Computed values

[SOGGA] BaPd2Ag4 (space group I4/mmm, no. 139): volume of the unit cell = 264.8 Å³, number of formula units Z = 2
[MACE-MPA-0 (machine-learned potential)] FePtPdNi (space group Pmm2): cell volume = 165.2 Å³, number of atoms in the cell = 12, volume per atom = 13.77 Å³
[HSE06] Cu5AgSn2Sb2 (space group Pm, no. 6): volume of the conventional unit cell = 180.5 Å³, number of formula units Z = 1, volume per atom = 18.05 Å³
[r²SCAN+rVV10] Nb2MoTe4 (space group Cm, no. 8): unit cell volume (Z = 4) = 695.5 Å³
[PET-OMat-S (machine-learned potential)] Bi2RuFeO6 (space group R3, no. 146): cell volume V (hexagonal axes, Z = 3) = 397.0 Å³
[EAM (force field)] Cu5Al (space group C2/m): volume of the unit cell (Z = 2) = 145.3 Å³, volume per atom = 12.11 Å³
[r²SCAN+U] Tl3Mg2CoF9 (space group P-3m1, no. 164): cell volume (Z = 1) = 206.5 Å³
[PET-MAD-S 1.6 (machine-learned potential)] PtMgSe2 (space group C2/m, no. 12): unit cell volume (8 atoms) = 168.3 Å³